La6P2SeS3 in C2/m, no. 12 by r2SCAN+rVV10 => absorptive part of the interband relative permittivity at 0.5 eV 16, absorptive part of the interband relative permittivity at 0.75 eV 3.5, absorptive part of the interband relative permittivity at 1 eV 1.5, absorptive part of the interband relative permittivity at 1.25 eV 0.94, absorptive part of the interband relative permittivity at 1.5 eV 0.72, absorptive part of the interband relative permittivity at 2 eV 1.1